Calculated properties

CrB-type ThCo / PBEsol + SOC / energy below which phonons contribute half of the electrical resistivity at 77 K: 9.5 meV
tetragonal B4 Ru4 Y1 (space group I4₁/acd, No. 142) / PBEsol / energy below which phonons contribute half of the electrical resistivity at 77 K: 16 meV